HSEsol gives Mn3Si4 in I4/mmm, No. 139 a total spin moment per formula unit of 0.87 μB.
DFT (r2SCAN) gives Be2(BF4)F3 in Imm2, No. 44 a total spin moment per formula unit of 0.00 μB.
r2SCAN+U+rVV10 gives rock salt magnesia a total spin moment per formula unit of 0.00 μB.
DFT (r2SCAN) gives TiCoRu2Al2 in P3m1, No. 156 (remark: the magnetic order is undecided) a total spin moment per formula unit of 0.00 μB.
DFT (r2SCAN) predicts that MnCuSb in F-43m has a total spin moment per formula unit of 0.00 μB.
r2SCAN+U predicts that InMo(BO3)2 in R-3, No. 148 has a total spin moment per formula unit of 0.00 μB.
PW91 gives ZrCrN2 in P4/mmm, No. 123 (remark: another spin order may be lower) a total spin moment per formula unit of 2.83 μB.
DFT-PBE gives Li8Ga3 in R-3m a total spin moment per formula unit of 0.00 μB.
DFT-PBEsol gives V4FeS4 in I4/m, No. 87 (remark: another spin order may be lower) a total spin moment per formula unit of 1.88 μB.
DFT (r2SCAN) predicts that Ca2CuIn in P21/m, No. 11 has a total spin moment per formula unit of 0.00 μB.
DFT (LDA) gives FeRu3Zn2Pb2 in I4mm, No. 107 (remark: another spin order may be lower) a total spin moment per formula unit of 2.91 μB.
r2SCAN+rVV10 gives Ag6MgS4 in P42/nmc, No. 137 a total spin moment per formula unit of 0.00 μB.
PBEsol+U gives half-Heusler ErAuSn in F-43m, No. 216 (remark: other calculations of this phase find no net moment) a total spin moment per formula unit of 3.02 μB.
DFT (r2SCAN) predicts that Ba3Bi2Al2O3 in R32, No. 155 has a total spin moment per formula unit of 0.00 μB.
DFT (r2SCAN) gives LiBeBO3 in P-6, No. 174 a total spin moment per formula unit of 0.00 μB.
DFT (r2SCAN) gives LaPt4Cd in Cmmm, No. 65 a total spin moment per formula unit of 0.00 μB.